Calculated properties

Formula, Space group, Case, Theory, Remark, Highest phonon wavenumber at q = 0 (without LO–TO splitting) [cm-1]
CaLaCu2As2, P-3m1, on the lattice of CaLaPd2As2, PBEsol, without LO-TO splitting, 194
hexagonal As1 Ca1 F2 Sc1, P63mc, -, r2SCAN, without LO-TO splitting, 467